Calculated properties

- MoOS (space group No. 129): r²SCAN+D3(BJ)-ATM+SOC volume of the conventional unit cell 83.60 Å³, number of atoms in the cell 6, volume per atom 13.93 Å³
- CuGeSbS4 (space group No. 161): optB86b-vdW conventional cell volume (hexagonal axes) 3093 Å³, number of atoms in the cell 126, volume per atom 24.55 Å³
- HfZrNb2O8 (space group Cm): SevenNet-0 (machine-learned potential) volume of the conventional unit cell (24 atoms) 329.7 Å³
- Rb2TcBr2I4 (space group No. 12): r²SCAN+D3(BJ) volume of the conventional unit cell (18 atoms) 642.4 Å³
- MgMoN2 (space group No. 194): hybrid DFT (HSE06) volume of the conventional unit cell 76.00 Å³, number of formula units Z 2
- hafnium germanate (space group No. 119): MACE-MPA-0 (machine-learned potential) unit cell volume (Z = 2) 151.4 Å³, volume per atom 12.61 Å³
- Li2PdO2 (space group Immm): MACE-MPA-0 (machine-learned potential) unit cell volume 108.4 Å³, number of atoms in the cell 10
- Co4GaAlSn2 (space group Pmmm): HSE12s (remark: doubtful) conventional cell volume 135.3 Å³, number of atoms in the cell 8
- Y2PdGe (space group No. 38): hybrid DFT (HSE06) conventional cell volume (Z = 2) 183.2 Å³
- TaTiMoPd (space group P4mm): PET-MAD-S 1.6 (machine-learned potential) conventional cell volume (4 atoms) 64.80 Å³
- SrZn2O3 (space group No. 71): r²SCANh cell volume 146.6 Å³, number of formula units Z 2
- Pt (space group Fm-3m): GFN1-xTB (tight binding) unit-cell volume (4 atoms) 69.21 Å³
- V2Ga (space group No. 139): PET-OMAD-S (machine-learned potential) volume of the conventional unit cell 81.07 Å³, number of atoms in the cell 6, volume per atom 13.51 Å³
- Sn2CGe (space group No. 115): DFT (r2SCAN) unit cell volume 87.48 Å³, number of atoms in the cell 4, volume per atom 21.87 Å³
- calcium selenite (space group No. 4): DFT (r2SCAN) unit cell volume (30 atoms) 503.1 Å³
- K2TiI4Cl2 (space group No. 12): r²SCAN+rVV10 unit cell volume 612.5 Å³, number of atoms in the cell 18
- WCo2Cu (space group I4/mmm): hybrid DFT (HSE06) (remark: doubtful: a missing or small moment may come from starting with too little spin, or none) unit cell volume (Z = 2) 92.42 Å³, volume per atom 11.55 Å³
- SrNiO2 (space group Cmcm): r²SCAN+U unit cell volume (16 atoms) 221.1 Å³
- Li2Mn3NbO8 (space group No. 12): PET-OMat-S (machine-learned potential) unit cell volume (28 atoms) 320.8 Å³
- In2B2P3Sb (space group Cmm2): PET-OMAD-S (machine-learned potential) conventional cell volume 305.7 Å³, number of atoms in the cell 16
- Zn4SnSiO8 (space group I-4): DFT (PBEsol) conventional cell volume 344.6 Å³, number of formula units Z 2
- Mg2CoGa (space group No. 194): DFT (r2SCAN) unit cell volume (Z = 2) 133.4 Å³, volume per atom 16.67 Å³
- Sn5S6 (space group R-3m): r²SCAN+rVV10 unit cell volume (hexagonal axes, 33 atoms) 784.5 Å³
- MgZr3Ir2NiGa2 (space group No. 38): DFT (r2SCAN) cell volume (Z = 2) 307.8 Å³, volume per atom 17.10 Å³
- Hf3C2 (space group C2/m): r²SCAN+rVV10 volume of the unit cell (20 atoms) 296.2 Å³
- Hg4SSeTe2 (space group No. 156): MACE-MPA-0 (machine-learned potential) unit cell volume (8 atoms) 264.5 Å³
- RuCoSi4 (space group P4/mmm): DFT (PBE) unit-cell volume (Z = 1) 83.44 Å³
- Er3Al5O12 (space group Ia-3d): r²SCAN+D3 conventional cell volume 1685 Å³, number of formula units Z 8
- Ga2HfO5 (space group P2/m): DFT (r2SCAN) unit cell volume 762.2 Å³, number of atoms in the cell 64
- Al3GaSb2As2 (space group No. 35): PET-OMAD-S (machine-learned potential) unit cell volume (16 atoms) 413.3 Å³, volume per atom 25.83 Å³
- InAlP2 (space group No. 115): CHGNet 0.3.0+D3(BJ) (machine-learned potential) cell volume 88.80 Å³, number of atoms in the cell 4
- α-B (space group R-3m): r²SCAN+rVV10 unit cell volume (hexagonal axes) 259.7 Å³, number of atoms in the cell 36